DFT results

Within r²SCAN, LaMgAu2Zn in I-4m2 is found to have an EFG Vzz (La) of 6.70 ×10²¹ V/m², an EFG asymmetry (La) of 0.00, a La quadrupolar coupling magnitude of 33.4 MHz, a highest-frequency La NQR line of 7.15 MHz, an EFG Vzz (Mg) of -0.95 ×10²¹ V/m² and an EFG asymmetry (Mg) of 0.00.
Pr3NbO4Cl6 in No. 176 was studied in r²SCAN, where its EFG Vzz (Nb) equals -3.79 ×10²¹ V/m², its EFG asymmetry (Nb) equals 0.00, its Nb quadrupolar coupling magnitude equals 29.3 MHz and its highest-frequency Nb NQR line equals 4.89 MHz.
Within r²SCAN, Nb3Co8Al in No. 156 is found to have an EFG Vzz (Al) of 0.05 ×10²¹ V/m², an EFG asymmetry (Al) of 0.00, an Al quadrupolar coupling magnitude of 0.174 MHz and a highest-frequency Al NQR line of 0.052 MHz.
Within r2SCAN+rVV10, Sr2CaUS6 in No. 14 is found to have an EFG Vzz (Sr) of -3.63 ×10²¹ V/m², an EFG asymmetry (Sr) of 0.63, a Sr quadrupolar coupling magnitude of 26.8 MHz, a highest-frequency Sr NQR line of 4.32 MHz, an EFG Vzz (Ca) of 0.63 ×10²¹ V/m² and an EFG asymmetry (Ca) of 0.67.
Within r2SCAN+rVV10, ordered Sr0.5Ca0.5Po in No. 166 is found to have an EFG Vzz (Sr) of -0.30 ×10²¹ V/m², an EFG asymmetry (Sr) of 0.00, a Sr quadrupolar coupling magnitude of 2.24 MHz, a highest-frequency Sr NQR line of 0.373 MHz, an EFG Vzz (Ca) of 0.132 ×10²¹ V/m² and an EFG asymmetry (Ca) of 0.00.
MnPt3O6 in Cmmm was studied in r2SCAN+U, where its EFG Vzz (Mn) equals 5.22 ×10²¹ V/m², its EFG asymmetry (Mn) equals 0.71, its Mn quadrupolar coupling magnitude equals 41.7 MHz and its highest-frequency Mn NQR line equals 11.6 MHz.
ordered RbMg1.5Cd0.5F6 in No. 166 was studied in r²SCAN, where its EFG Vzz (Rb) equals 0.72 ×10²¹ V/m², its EFG asymmetry (Rb) equals 0.00, its Rb quadrupolar coupling magnitude equals 2.31 MHz, its highest-frequency Rb NQR line equals 1.16 MHz, its EFG Vzz (Mg) equals 1.71 ×10²¹ V/m² and its EFG asymmetry (Mg) equals 0.35.
Within r²SCAN, iodide sodalite (Na4Al3Si3O12I) is found to have an EFG Vzz (Na) of 0.68 ×10²¹ V/m², an EFG asymmetry (Na) of 0.00, a Na quadrupolar coupling magnitude of 1.71 MHz, a highest-frequency Na NQR line of 0.854 MHz, an EFG Vzz (Al) of -0.21 ×10²¹ V/m² and an EFG asymmetry (Al) of 0.00.
Within r²SCAN, GdZrAu2Ga2 in No. 187 is found to have an EFG Vzz (Gd) of -10.8 ×10²¹ V/m², an EFG asymmetry (Gd) of 0.00, a Gd quadrupolar coupling magnitude of 331 MHz, a highest-frequency Gd NQR line of 165 MHz, an EFG Vzz (Zr) of -1.68 ×10²¹ V/m² and an EFG asymmetry (Zr) of 0.00.
Within r²SCAN, Gd4Si2O7Se3 in No. 141 is found to have an EFG Vzz (Si) of -2.77 ×10²¹ V/m² and an EFG asymmetry (Si) of 0.95.
YAuZn3 in No. 63 was studied in r²SCAN, where its EFG Vzz (Y) equals 6.25 ×10²¹ V/m² and its EFG asymmetry (Y) equals 0.01.
Sr8Bi5S in No. 82 was studied in r2SCAN+rVV10, where its EFG Vzz (S) equals 2.06 ×10²¹ V/m², its EFG asymmetry (S) equals 0.00, its S quadrupolar coupling magnitude equals 3.46 MHz and its highest-frequency S NQR line equals 1.73 MHz.